Computed values

When MnPd (space group #166) is calculated with WC (remark: not the ground state), the magnetic moment per atom is 2.1 μ_B/atom.

When Co3O4 (space group Cmmm) is calculated with r2SCAN, the magnetic moment per atom is 0.0 μ_B/atom.